Mg2SnSiAs4 in I-4, (001) surface, ending in half a plane of MgSn over 2 As, from the bulk band edges | r2SCAN+rVV10 | surface electron affinity 3.91 eV
CaAc2CoO6 in P21/c | HSE06 | sizes of the largest moments within atomic spheres (Co) 1.02 μB
MgSb2O4 in P42/mbc, Te on Sb's site | r2SCAN with HSE06 band edges | zero phonon line (hole capture at charge 0) 2.54 eV | relaxation energy (hole capture at charge 0) 0.90 eV | mean phonon energy (hole capture at charge 0) 54 meV | lower bound on the Huang Rhys factor (hole capture at charge 0) 16.5 | classical barrier to nonradiative capture (hole capture at charge 0) 0.75 eV | emission peak if radiative (hole capture at charge 0) 1.64 eV
Zn3In2S6 in P3m1 | r2SCAN+rVV10 and r2SCAN | strongest infrared line 225 cm-1 | strongest infrared line's intensity 715 km/mol | total infrared intensity 3751 km/mol | highest polar longitudinal frequency 404 cm-1